DFT results

Formula & Space group & Theory & Remark & Result \\
\hline
PdIr5RhMn5Cr & I4mm & r2SCAN meta-GGA & - & magnetic moment per formula unit 0.00 μB \\
NbHf2TiO8 & Cmm2 & DFT-LDA & another spin order may be lower & total magnetic moment 0.85 μB per formula unit \\
AlSnSbO6 & P312 & HSE06 hybrid DFT & - & magnetic moment per formula unit 0.00 μB \\
Cu2NiZrO4 & P2/m & revPBE0 & another spin order may be lower & magnetic moment 2.0 μB/formula unit \\